Within Stillinger-Weber (force field), Cd3HgSeTe3 (R3m) is found to have a conventional cell volume (hexagonal axes) of 775.3 Å³, a number of atoms in the cell of 24 and a volume per atom of 32.31 Å³.
CsLa2Pa2As5 (R-3m) was studied in PBE, where its unit-cell volume (hexagonal axes, 30 atoms) equals 899.7 Å³.
NaInP2Se3S3 (P1) was studied in rVV10, where its cell volume equals 245.1 Å³ and its number of atoms in the cell equals 10.
Within vdW-DF3-opt1, MgHg2Zn3Te6 (P3m1) is found to have a volume of the unit cell of 376.2 Å³, a number of atoms in the cell of 12 and a volume per atom of 31.35 Å³.
Within r2SCAN, TiIn3Al4N8 (P3m1) is found to have a volume of the unit cell (Z = 1) of 201.7 Å³.
Within r²SCAN+U, Li2CrVO4 (R-3m) is found to have a volume of the unit cell (hexagonal axes) of 211.9 Å³ and a number of atoms in the cell of 24.
Rh21NiPt2 (Immm) was studied in PBEsol, where its volume of the unit cell equals 648.9 Å³ and its number of atoms in the cell equals 48.
Ga2Al2SbAs3 (Fmm2) was studied in PBEsol, where its unit-cell volume equals 775.7 Å³, its number of atoms in the cell equals 32 and its volume per atom equals 24.24 Å³.
CuSi (Immm) was studied in r²SCAN+SOC, where its unit cell volume (Z = 4) equals 110.6 Å³ and its volume per atom equals 13.82 Å³.
BaCaRuInO6 (F-43m) was studied in r2SCAN (remark: not the ground state), where its volume of the unit cell equals 532.7 Å³ and its number of formula units Z equals 4.
Within PBEsol, Ir3Ge7 (Im-3m) is found to have a cell volume V of 653.2 Å³ and a number of formula units Z of 4.
Hf2V2CN2 (Imm2) was studied in r2SCAN, where its cell volume V equals 164.4 Å³ and its number of formula units Z equals 2.